First-principles data

## C12H11Br2HgN9O (P-1)
r2SCAN+rVV10 results
ΔE<sub>hull</sub>: 267 meV atom⁻¹
cohesive energy of the solid: 4.72 eV atom⁻¹
density ρ: 2.58 g/cm3
formation enthalpy with spin-orbit coupling: -0.052 eV atom⁻¹

## Pd-Ag compound Pd<sub>2</sub>Ag<sub>5</sub> (C2/m)
r²SCAN results
average imaginary part of the interband relative permittivity (800–2500 nm): 13

## rubidium zirconium bromide Rb<sub>2</sub>ZrBr<sub>6</sub> (Fm-3m), (1 1 1) slab, 18.4 Å thick film
GGA-PBEsol results
E<sub>surf</sub>: 0.06 J m⁻²

## silver cadmium aluminum telluride AgCdAlTe<sub>3</sub> (Cm), Si dopant on an Al site, growth conditions most conducive to defect formation
r2SCAN+rVV10 with HSE06 band edges results
formation energy at the VBM for charge state +1: 0.23 eV
formation energy at the VBM for charge state 0: 1.01 eV
formation energy at the VBM for charge state -1: 2.14 eV

## calcium copper oxide Ca<sub>5</sub>CuO<sub>6</sub> (C2/m)
r²SCAN results
remark: has imaginary modes; without LO-TO splitting
ω<sub>max</sub>(Γ): 499 1/cm

## Ga<sub>2</sub>TeS<sub>2</sub> (I4<sub>1</sub>md), Te-on-S antisite defect
HSE06 results
charge-state transition level (0/2-) under the CBM: 0.25 eV

## K<sub>6</sub>O<sub>2</sub>S (P-31m)
LDA results
lowest q = 0 optical phonon frequency ν<sub>opt</sub> (minus sign if imaginary): 22.46 1/cm

## Ca-Ru compound Ca<sub>4</sub>Ru (Pm-3m)
GGA-PBEsol results
lowest q = 0 optical phonon frequency ν<sub>opt</sub> (minus sign if imaginary): 38.27 1/cm

## cesium rhodium telluride CsRhTe<sub>2</sub> (R-3m)
LDA results
volume per atom: 29.3 Å³ per atom

## zirconium titanium germanide ZrTiGe (I4/mmm)
HSE12s results
remark: without LO-TO splitting
ω<sub>max</sub>(Γ): 333 1/cm

## lanthanum scandium oxide LaScO<sub>3</sub> (R-3c), holes in the valence band
HSE06 + spin-orbit coupling results
S (300 K, doping 1e+18 cm⁻³): 491 μV K⁻¹
S (300 K, doping 1e+19 cm⁻³): 297 μV K⁻¹
S (300 K, doping 1e+20 cm⁻³): 132 μV K⁻¹
S (300 K, doping 1e+21 cm⁻³): 109 μV K⁻¹

## RaNiH4 (Cmcm)
r²SCAN results
real part ε<sub>1</sub> of the complex permittivity for 633 nm light: 11
imaginary permittivity ε″ at 633 nm: 3.9

## K2TeI4 (I4/mmm)
PBEsol+D3 results
formation energy: -1.27 eV atom⁻¹

## iridium fluoride IrF<sub>3</sub> (R-3c)
r²SCAN results
B/G ratio: 2.27
longitudinal speed of sound: 3.53 km s⁻¹
v<sub>t</sub>: 1.86 km s⁻¹
average elastic wave velocity v<sub>m</sub>: 2.08 km s⁻¹
Debye temperature: 270 K
minimum lattice thermal conductivity κ<sub>min</sub>: 0.77 W/(m·K)

## bismuth titanium ruthenium oxide Bi<sub>6</sub>Ti<sub>3</sub>RuO<sub>18</sub> (P1)
r²SCAN results
main component V<sub>zz</sub> of the EFG tensor at Ru: 3.29 ×10²¹ V/m²
ruthenium electric field gradient (EFG) asymmetry parameter: 0.63
magnitude of the Ru quadrupole coupling constant: 36.6 MHz
highest-frequency Ru NQR line: 10.3 MHz

## RaCdF4 (Cmc21)
r²SCAN results
main component V<sub>zz</sub> of the EFG tensor at Ra: 29.3 ×10²¹ V/m²
radium electric field gradient (EFG) asymmetry parameter: 0.48
main component V<sub>zz</sub> of the EFG tensor at Cd: -2.96 ×10²¹ V/m²
cadmium electric field gradient (EFG) asymmetry parameter: 0.48

## Mg3PdIn2 (Cmmm)
r²SCAN results
unscreened plasma energy of the conduction electrons: 6.61 eV
lowest principal unscreened plasma frequency: 6.25 eV
lowest bulk plasmon energy: 11.67 eV
−ε′/ε″ (633 nm): 1.5
solar energy absorption of an opaque layer: 17 %
visible transmittance T<sub>vis</sub> at a film thickness of 10 nm: 23 %

## potassium lithium iridium oxide K<sub>2</sub>Li<sub>3</sub>IrO<sub>6</sub> (C2/m)
r²SCAN results
minimum Ir–O interatomic distance: 1.91 Å
minimum Li–O interatomic distance: 1.92 Å
minimum K–O interatomic distance: 2.63 Å

## nickel copper antimonide NiCuSb<sub>4</sub> (P2<sub>1</sub>/c)
r²SCAN results
mean atoms-in-molecules (AIM) basin volume for Ni: 14.1 Å^3
mean atoms-in-molecules (AIM) basin volume for Cu: 14.8 Å^3
mean atoms-in-molecules (AIM) basin volume for Sb: 24.9 Å^3

## strontium calcium phosphide Sr<sub>2</sub>CaP<sub>2</sub> (Cmc2<sub>1</sub>)
r2SCAN + spin-orbit coupling results
intrinsic Seebeck coefficient at 900 K with DOS scattering: -830 μV K⁻¹

## CsH<sub>3</sub>P<sub>2</sub>O<sub>6</sub> (P-1)
r²SCAN results
electron polaron coupling constant α: 5.87
average energy of the polar longitudinal-optic modes: 63 meV

## AlSF (P2<sub>1</sub>/m)
rev-vdW-DF2 results
volume per atom: 19.0 Å³ per atom

## tantalum molybdenum sulfide TaMoS<sub>4</sub> (Pmma), atomically thin sheet, thickness of 2 layers
vdW-DF-cx results
average DOS within approximately ±0.2 eV of the Fermi level: 0.469 states/eV per atom

## KNa<sub>4</sub>GeAs<sub>3</sub> (Pnma)
r2SCAN+rVV10 results
bulk elastic modulus: 27 GPa